Within r2SCAN with independent particles and HSE06's gap, at long wavelengths, BaCd2P2 (P-3m1) is found to have a zero-frequency birefringence at the independent-particle level of 0.075 and a long-wavelength refractive index (IPA) of 3.14.